1. ordered Hf1.5Ti0.5InC in No. 156: r2SCAN phonon-limited resistivity at 300 K 13 μΩ cm
2. La3As2Te in No. 164: r2SCAN phonon-limited resistivity at 300 K 25 μΩ cm
3. AuCu7 intermetallic in No. 225: PBEsol phonon-limited resistivity at 300 K 3 μΩ cm
4. V3Re intermetallic in No. 225: r2SCAN phonon-limited resistivity at 300 K 10 μΩ cm
5. TiRu2AgAl2 intermetallic in No. 65, constrained to the TiRu2RhAl2 lattice: PBEsol phonon-limited resistivity at 300 K 18 μΩ cm
6. Nb2CSb in No. 194, constrained to the Hf2CSb lattice: PBEsol phonon-limited resistivity at 300 K 53 μΩ cm
7. LaIrP in I41md: PBEsol + SOC phonon-limited resistivity at 300 K 130 μΩ cm
8. ZrNiSi in I4/mmm: PBEsol phonon-limited resistivity at 300 K 22 μΩ cm
9. calcium lanthanum telluride (CaLa2Te3) in No. 164: r2SCAN phonon-limited resistivity at 300 K 60 μΩ cm
10. Mg3Ir intermetallic in No. 185: PBEsol + SOC phonon-limited resistivity at 300 K 15 μΩ cm
11. zirconium molybdenum silicide (ZrMoSi) in No. 189: r2SCAN (remark: doubtful) phonon-limited resistivity at 300 K 140 μΩ cm
12. TaNb2Mo3 intermetallic in No. 65: r2SCAN phonon-limited resistivity at 300 K 6 μΩ cm
13. Sc2AgSn intermetallic in No. 225: PBEsol (remark: doubtful: two programs disagree under PBEsol) phonon-limited resistivity at 300 K 95 μΩ cm
14. Sr2Zn intermetallic in No. 139: r2SCAN phonon-limited resistivity at 300 K 22 μΩ cm
15. Zr2Mg intermetallic in No. 139, constrained to the Zr2Cd lattice: PBEsol phonon-limited resistivity at 300 K 34 μΩ cm
16. strontium iron oxide (Sr3Fe2O7) in No. 139: PBEsol phonon-limited resistivity at 300 K 45 μΩ cm